DFT results

compound  symmetry  method  result
Ge<sub>5</sub>C<sub>7</sub>  P3m1, trigonal  rVV10  volume of the unit cell 143.2 Å³; number of formula units Z 1; volume per atom 11.93 Å³
Ni2CuIn  Pmmm  MS-B86bl  volume of the unit cell 51.96 Å³; number of formula units Z 1
Pb<sub>5</sub>SiC<sub>2</sub>  P3m1, trigonal  r2SCAN  volume of the unit cell (Z = 1) 186.9 Å³; volume per atom 23.36 Å³
Ac<sub>3</sub>Sb<sub>2</sub>S<sub>2</sub>  I2<sub>1</sub>3, cubic  r2SCAN  volume of the unit cell (28 atoms) 865.2 Å³
Sc4GeBiTe2  P2/m  PET-MAD-S 1.6 (machine-learned potential)  volume of the unit cell (Z = 1) 200.3 Å³
Ti<sub>2</sub>W<sub>4</sub>CN<sub>5</sub>  P3m1, trigonal  PBEsol  volume of the unit cell (12 atoms) 119.2 Å³; volume per atom 9.937 Å³
TaHfW<sub>2</sub>N<sub>4</sub>  Cm, monoclinic  LDA  volume of the unit cell (32 atoms) 330.3 Å³
TiGeSn2S4Se4  P1  r2SCAN+D3(BJ)  volume of the unit cell 281.7 Å³; number of atoms in the cell 12
CsRb<sub>3</sub>H<sub>4</sub>  Pm-3m, cubic  PBE+D3  volume of the unit cell 226.9 Å³; number of atoms in the cell 8
Ti<sub>5</sub>NbIr<sub>6</sub>  Immm, orthorhombic  r2SCAN  volume of the unit cell 359.5 Å³; number of atoms in the cell 24
CuInTeS  P1, triclinic  vdW-DF2  volume of the unit cell 461.9 Å³; number of atoms in the cell 16; volume per atom 28.87 Å³
PbSn<sub>3</sub>Te<sub>4</sub>  Cmmm, orthorhombic  vdW-DF3-opt2  volume of the unit cell (16 atoms) 523.5 Å³